Calculated properties

## Lu2ZnNi2 in Immm
MACE-MPA-0 (machine-learned potential) results
unit-cell volume: 175.4 Å³
number of atoms in the cell: 10
volume per atom: 17.54 Å³

## monoclinic CoGe in C2/m
PBEsol results
unit-cell volume: 205.3 Å³
number of formula units Z: 8

## Na2Al2SeS3 in C2
PET-MAD-S 1.6 (machine-learned potential) results
unit-cell volume: 374.7 Å³
number of atoms in the cell: 16
volume per atom: 23.42 Å³

## Mg3ZnSe4 in P-43m
HSE06 results
unit-cell volume: 204.6 Å³
number of formula units Z: 1

## Zn2SnSe2S2 in C2
PET-OMat-S (machine-learned potential) results
unit-cell volume (14 atoms): 351.0 Å³
volume per atom: 25.07 Å³

## NbRu5PtAl5 in I-4m2
r²SCAN results
unit-cell volume: 331.0 Å³
number of formula units Z: 2

## Sr3CaSn2O8 in Pm
PBEsol results
unit-cell volume: 199.0 Å³
number of formula units Z: 1

## CoInO2(TeO3) in P21/c
r²SCAN+U+rVV10 results
unit-cell volume: 392.6 Å³
number of atoms in the cell: 32

## K2PdBr4 in I4/mmm
PBEsol results
unit-cell volume: 428.0 Å³
number of formula units Z: 2

## Ti4SiC2 in P6_3/mmc
r²SCAN results
unit-cell volume (Z = 2): 182.0 Å³

## Na2TaNbO6 in R3
PBE results
unit-cell volume (hexagonal axes, 30 atoms): 368.4 Å³

## MgGa in Cmmm
PET-MAD-S 1.6 (machine-learned potential) results
unit-cell volume (8 atoms): 149.9 Å³

## HfTiZr2O8 in I-42m
PET-OMat-S (machine-learned potential) results
unit-cell volume (24 atoms): 269.2 Å³
volume per atom: 11.22 Å³

## TlCaSiF7 in Cmcm
r²SCAN results
unit-cell volume (40 atoms): 659.6 Å³

## chalcopyrite ZnSnP2 in I-42d
PBE results
unit-cell volume (Z = 4): 371.3 Å³

## Cr3NiB6 in Amm2
r²SCAN results
unit-cell volume: 159.2 Å³
number of atoms in the cell: 20